DFT results

| crystal | space group | theory | remark | result |
|---|---|---|---|---|
| Ga4CO4 | Cmc21, no. 36 | SevenNet-0+D3(BJ) (machine-learned potential) | - | unit cell volume (36 atoms) 499.1 Å³ |
| KWSbO6 | Ima2, no. 46 | DFT (r2SCAN) | - | unit cell volume (36 atoms) 547.6 Å³; volume per atom 15.21 Å³ |
| CrSn6Ge6Te13 | P1, no. 1 | DFT (r2SCAN) | - | unit cell volume (Z = 1) 803.7 Å³; volume per atom 30.91 Å³ |
| orthorhombic perovskite AgNbO3 | Pbcm, no. 57 | revPBE | - | unit cell volume 521.6 Å³; number of formula units Z 8 |
| lithium niobate-type ZnGeO3 | - | BEEF-vdW | - | unit cell volume (hexagonal axes) 300.8 Å³; number of formula units Z 6 |
| Y2ScZrO5N | P-6m2, no. 187 | DFT (r2SCAN) | - | unit cell volume (Z = 1) 137.9 Å³ |
| Ga5N2Sb3 | Imm2, no. 44 | SOGGA | - | unit cell volume (Z = 2) 365.3 Å³ |
| K3IrBr6 | P21/c | r2SCAN+rVV10 | - | unit cell volume (Z = 2) 624.6 Å³ |
| BaCaAg4S4 | C2/m, no. 12 | DFT-PBEsol | - | unit cell volume 428.8 Å³; number of atoms in the cell 20 |
| delta-Al3Ni2 | - | DFT-PBE | - | unit cell volume (5 atoms) 69.42 Å³ |
| Mg13Fe | C2/m, no. 12 | DFT (r2SCAN) | - | unit cell volume 607.0 Å³; number of formula units Z 2 |
| Ba4Pt8As3P | C222 | OFR2 | - | unit cell volume (32 atoms) 860.0 Å³ |
| Ce2CdSnO6 | R3 | MACE-MPA-0+D3(BJ) (machine-learned potential) | - | unit cell volume (hexagonal axes) 461.5 Å³; number of formula units Z 3 |
| Pb2Zn2SSe3 | Pm, no. 6 | DFT (LDA) | doubtful: it relaxed to a cell whose proportions differ from the given one's by over 8% | unit cell volume 176.5 Å³; number of atoms in the cell 8 |
| In2Al | I4/mcm | DFT (r2SCAN) | - | unit cell volume (Z = 4) 280.7 Å³ |
| Ti3CuZn2 | P4/mmm, no. 123 | MACE-MPA-0 (machine-learned potential) | - | unit cell volume 91.54 Å³; number of atoms in the cell 6 |